First-principles data

Compound & Symmetry & System & Theory & Remark & Result \\
\hline
BaAg2MgV2O8 & P-3 & N on O's site, site 6g at 0.09 0.33 0.68 & HSE06 hybrid DFT & - & (+3/+2) thermodynamic transition level below the conduction band edge 4.04 eV; (+2/0) thermodynamic transition level above the valence band edge 1.19 eV; (+2/0) thermodynamic transition level below the conduction band edge 3.23 eV; (0/−1) thermodynamic transition level above the valence band edge 1.48 eV; (0/−1) thermodynamic transition level below the conduction band edge 2.94 eV \\
tetragonal AgBaSF & P4/nmm & Ni_Ag defect & r2SCAN with HSE06 band edges & further charges may be stable & (+2/+1) thermodynamic transition level below the conduction band edge 2.34 eV; (+1/0) thermodynamic transition level above the valence band edge 1.24 eV; (+1/0) thermodynamic transition level below the conduction band edge 1.28 eV; (0/−1) thermodynamic transition level above the valence band edge 2.04 eV; (0/−1) thermodynamic transition level below the conduction band edge 0.48 eV \\
MgZnO2 & R-3m & Cl on O's site & r2SCAN with HSE06 band edges & - & (+1/0) thermodynamic transition level below the conduction band edge 0.02 eV \\
AlN & P42/mnm & N vacancy & r2SCAN with HSE06 band edges & - & (0/−1) thermodynamic transition level below the conduction band edge 0.48 eV \\
CaSnO3 & R-3 & Li on Ca's site & DD-RSH-CAM & further charges may be stable & (+1/0) thermodynamic transition level below the conduction band edge 4.81 eV; (0/−1) thermodynamic transition level above the valence band edge 2.21 eV; (0/−1) thermodynamic transition level below the conduction band edge 4.11 eV \\
orthorhombic calcium scandate & Cmcm & O_i defect & r2SCAN with HSE06 band edges & - & (+2/+1) thermodynamic transition level below the conduction band edge 4.46 eV; (+1/0) thermodynamic transition level above the valence band edge 0.72 eV; (+1/0) thermodynamic transition level below the conduction band edge 3.76 eV; (0/−2) thermodynamic transition level above the valence band edge 2.90 eV; (0/−2) thermodynamic transition level below the conduction band edge 1.58 eV \\